With PBEsol, we obtain for HfNbAl6 (Cmmm) a formation energy of -0.41 eV per atom.
Calculations on lithium metathiogermanate (Cc) with r2SCAN yield a formation energy of -1.03 eV per atom.
Calculations on BiAl2Te2 (P-3m1) with r2SCAN+D4 yield a formation energy of -0.33 eV per atom.
With r2SCAN+rVV10, we obtain for Tl3InCl4 (P4mm) a formation energy of -1.15 eV per atom.
With r2SCAN, we obtain for cerium fluorosulfide (P4/nmm) a formation energy of -3.36 eV per atom.
With r2SCAN, we obtain for Na4PdO3 (P-1) a formation energy of -1.24 eV per atom.
With HSE06, we obtain for LiCrPO4 (Pnma) a formation energy of -2.33 eV per atom.
Calculations on NbMoCN (P3m1) with PBE yield a formation energy of -0.53 eV per atom.
With r2SCAN+U, we obtain for CdVF6 (R-3) a formation energy of -2.83 eV per atom.
With PBE, we obtain for strontium zinc oxide (I-42d) a formation energy of -2.00 eV per atom.
Calculations on SrTaF7 (P21/m) with r2SCAN yield a formation energy of -3.83 eV per atom.
Calculations on NiAgIn2 (C2/m) with PBE (remark: doubtful: it includes the strain energy of another functional's geometry) yield a formation energy of -0.03 eV per atom.